Computed values

formula & space group & system & functional & result \\
\hline
CaFe$_{3}$CuAl$_{8}$ & #139 & random-alloy phase & r²SCAN & average magnitude of the local Fe spin moment (atomic spheres) 2.07 μB \\
Mo$_{0.25}$Nb$_{0.75}$Pt & #51 & random-alloy phase & r²SCAN & average magnitude of the local Nb spin moment (atomic spheres) 0.06 μB \\
Ti$_{3}$Te$_{3}$Se & #12 & random-alloy phase & r2SCAN+rVV10 & average magnitude of the local Ti spin moment (atomic spheres) 0.79 μB \\